Computed values

MgIn2S4 (Pnma)
functional: DFT (r2SCAN)
main component V_zz of the EFG tensor at Mg: -0.73 ×10²¹ V/m²
(V_xx − V_yy)/V_zz at the Mg site: 0.30
magnitude of C_Q(Mg): 3.51 MHz
highest Mg NQR frequency: 1.04 MHz

Sc6ZnGa3 (P2_1/m)
functional: DFT (r2SCAN)
net magnetic moment μ: 0.00 μ_B/atom

Ba2EuBiO6 (P-1)
functional: DFT (r2SCAN)
computed minimum direct energy gap: 0.63 eV
computed band gap with SOC: 0.46 eV

MnSb2Se5 (P21/m)
functional: r²SCAN+rVV10
remark: the magnetic order is undecided
max. atomic moment: 3.44 μB
magnetization: 0.17 T
magnitude of the spin polarization at the Fermi level: 63 %
min(E_non-FM) − E_FM: 1 meV per magnetic atom

SrTiF5 (C2/c), at 3 GPa
functional: GW (G0W0 from r²SCAN)
computed electronic band gap: 4.27 eV

BaIr2In5 (Immm)
functional: DFT (r2SCAN)
net magnetic moment μ: 0.00 μ_B/atom

BaSn2 (P6/mmm)
functional: hybrid DFT (HSE06)
remark: doubtful
mean Fermi velocity ⟨v_F⟩: 5.995 10⁵ m/s

ZrTaGa (Fmmm)
functional: DFT (r2SCAN)
reflectance at 450 nm: 51 %
reflectance at 550 nm: 50 %
reflectance at 633 nm: 53 %
reflectance at 650 nm: 53 %

Mg5PdSn (P4/mmm)
functional: rev-vdW-DF2
E_form: -0.27 eV per atom

rock-salt LuS
functional: DFT (r2SCAN)
a-axis length: 5.360 Å
density ρ: 8.928 g/cm^3
average nearest-neighbor distance: 2.680 Å
mean nearest-neighbour (NN) distance of sulfur for a coordination number of 6: 2.680 Å
lab value: a = 5.355 Å (NaCl type, 298 K)

(101)-oriented Co4Pt surface (I4/m)
functional: DFT (r2SCAN)
electron work function: 4.31 eV

C11b TaNi2
functional: DFT (r2SCAN)
average atomic basin volume of tantalum from Bader analysis: 13.1 Å3
average atomic basin volume of nickel from Bader analysis: 12.8 Å3

(001)-oriented Pb3SnTe4 surface (P4/mmm), terminated by PbTe over PbTe and SnTe, from the bulk band edges
functional: r²SCAN+rVV10
E_vac − E_CBM: 3.74 eV

Fm-3m Pt(111) on Pnma LaGaO3(110)
functional: r²SCAN+rVV10
remark: this method failed a lab check: work of separation
separation work: 1.21 J m⁻²

crystalline HfTi/a-Al2O3 stack
functional: r²SCAN with HSE06 band edges
remark: a learned potential made the glass; doubtful
hole injection barrier: 4.758 eV

MgSc2S4 thiospinel
functional: DFT (r2SCAN)
incompressibility: 76 GPa